Task: estimate the HSE06 hybrid DFT result for Cd1 Cu2 S2 Si1 Te2 in C2 (-2% uniaxial strain along [001]).
Answer: lattice constant a 12.40 Å, lattice constant b 5.865 Å, lattice constant c 5.693 Å, density 5.204 g/cm³, mean distance to the nearest neighbour 2.346 Å and shortest distance from Si to its first shell of neighbours 2.160 Å

Q: What does r2SCAN+rVV10 give for RbPrHgSe3 in Cmcm?
A: The hole mass (along a) is 0.43 m_e, the hole mass (along b) is 1.6 m_e and the hole mass (along c) is 2.1 m_e.

Task: estimate the r2SCAN meta-GGA result for SnSi5 in P21/m.
Answer: net moment 0.00 μB per atom

Q: What does DFT (PBEsol) give for Al6 As1 N2 P3 in P3m1?
A: The lowest optical phonon at the zone centre (negative if imaginary) is 50.42 cm⁻¹.

Task: estimate the MACE-MPA-0 (machine-learned potential) result for Ba2LuPO6 in Fm-3m.
Answer: longitudinal speed of sound in a polycrystal 6.010 km/s, transverse speed of sound in a polycrystal 3.526 km/s and elastic Debye temperature 497.7 K

Q: What does DFT (PBEsol) give for Cd1 Cl6 K1 Sb1 in P312 (remark: doubtful)?
A: The mean electron mass is 1.05 electron masses.

Task: estimate the r2SCAN+rVV10 result for Hg7Te in P-4m2.
Answer: volume 27.0 Å³ per atom

Q: What does r2SCAN meta-GGA give for K2 Li1 Na1 Te2 in P-4m2?
A: The theoretical smallest direct gap is 2.857 eV.

Task: estimate the r2SCAN shifted to the HSE06 gap result for Na2 Se2 Zn1 in Ibam.
Answer: onset of direct absorption at 1 per μm 2.93 eV, theoretical onset above band gap 0.05 eV, onset of direct absorption at 10 per μm 3.89 eV, direct absorption at 589 nm 0.00 per μm and efficiency of an ideal solar cell 0.5 μm thick by direct absorption 5.4 %

Task: estimate the r2SCAN meta-GGA result for Cd2Ge2AsP3 in C2.
Answer: mean static permittivity 14.0, mean polar phonon 35 meV and mean phonon 25 meV

Q: What does r2SCAN with HSE06 band edges give for Se_Zn in ordered ZnSe0.875S0.125 in F-43m (site 16e at 0.62 0.62 0.62) (remark: further charges may be stable)?
A: The emission width at 300 K (hole capture at charge -2) is 0.43 eV.

Q: What does r2SCAN meta-GGA give for C4 N4 Pt1 Tl2 in P2_1/c?
A: The field gradient Vzz (Tl) is -2.21 ×10²¹ V/m² and the field gradient's asymmetry (Tl) is 0.84.

Task: estimate the r2SCAN+rVV10 shifted to the HSE06 gap result for Cl1 Cs1 H1 Rb1 in R3m.
Answer: onset of direct absorption at 1 per μm 4.59 eV, theoretical onset above band gap 0.29 eV, onset of direct absorption at 10 per μm 4.74 eV, direct absorption at 589 nm 0.00 per μm and efficiency of an ideal solar cell 0.5 μm thick by direct absorption 0.0 %

Q: What does r2SCAN meta-GGA give for Li3BN2 in P21/c?
A: The static permittivity is 9.6.

Q: What does r2SCAN meta-GGA give for H2 I1 La2 P1 in P-3m1?
A: The distance to the next valence band is 0.61 eV.

Task: estimate the r2SCAN meta-GGA result for H_i in Si2N2O glass (mean over sites) (remark: the same calculation in HSE06 failed its lab check in oxides; a learned potential made the glass).
Answer: transition level above valence band (+1/0) 2.55 eV, transition level above valence band (0/-1) 1.51 eV and transition level above valence band (+1/-1) 2.03 eV

Q: What does r2SCAN meta-GGA give for K3 S4 Ta1 in I-43m (remark: without LO-TO splitting)?
A: The top optical phonon is 425 cm⁻¹.

Q: What does r2SCAN and r2SCAN+rVV10 give for K1 Sb1 Zn1 in P-6m2?
A: The largest Pockels coefficient is 3.97 pm/V, the largest n3r is 159 pm/V and the largest n3r over the permittivity along the field is 10.6 pm/V.

Task: estimate the r2SCAN meta-GGA result for Ba2 F6 O1 Sn1 in Cc.
Answer: rms displacement along one axis at 0 K (Ba) 0.038 Å, rms displacement along one axis at 0 K (Sn) 0.033 Å, rms displacement along one axis at 0 K (O) 0.062 Å and rms displacement along one axis at 0 K (F) 0.068 Å

Task: estimate the r2SCAN+rVV10 result for a hexagonal Zr(0001)/rhombohedral Bi2Te2Se(0001) stack.
Answer: shortest distance across 2.80 Å and interface dipole -0.0893 eV

Task: estimate the r2SCAN with HSE06 band edges result for N on Si's site in Ru2Si3 in Pbcn (site 8d at 0.13 0.4 0.4) (remark: further charges may be stable).
Answer: transition level above valence band (+1/-1) 0.51 eV, transition level below conduction band (+1/-1) 0.59 eV, transition level above valence band (-1/-3) 0.66 eV and transition level below conduction band (-1/-3) 0.44 eV

Task: estimate the r2SCAN meta-GGA result for Ir1 Ni2 W1 in I-4m2.
Answer: colour CIELAB (L*) 81, colour CIELAB (a*) 1, colour CIELAB (b*) -3 and colour CIELAB (C*) 3

Q: What does r2SCAN + SOC give for Cs2KMnF6 in I4/mmm?
A: The magnetic anisotropy constant is 0.64 MJ/m³, the magnetic anisotropy energy is 0.74 meV per magnetic atom, the magnetic anisotropy field is 6.4 T, the magnetic hardness parameter is 3.57, the bound on the energy product is 13 kJ/m³ and the spin magnetisation is 0.25 T.

Task: estimate the DFT (PBEsol) result for a (111) film of K2TcCl6 (about 11 Å thick).
Answer: lattice constant a 6.794 Å, mean distance to the nearest neighbour 2.543 Å and height between the outermost atoms 8.245 Å